Computed values

Within HSE06, monoclinic K₅H₃S₅O₁₄ (C2/m) is found to have a calculated E_g^dir of 5.24 eV and a calculated band gap including spin-orbit coupling of 5.21 eV.

Zn incorporated on the Li sublattice in tetragonal Li₄UO₅ (I4/m) was studied in HSE06, where its charge-state transition level (+/0) referenced to the VBM equals 2.85 eV and its charge-state transition level (+/0) under the CBM equals 1.18 eV.

Within r2SCAN with HSE06 band edges, interstitial Bi in LaBiO4 (C2/c) (in equilibrium with the phases into which the crystal would decompose) (remark: further charges may be stable) is found to have a formation energy E_f of the defect with charge +3 for a Fermi level at the top of the valence band of -1.97 eV and a formation energy E_f of the defect with charge +1 for a Fermi level at the top of the valence band of 1.82 eV.

Within r2SCAN, RhPd2Bi4 (C2/m) is found to have an imaginary dielectric function ε_2 (interband only) at 3 eV of 13 and an imaginary dielectric function ε_2 (interband only) at 5 eV of 5.0.